DFT results

triplite Mn2(PO4)F; r2SCAN+U; total spin moment per formula unit: 0.00 μB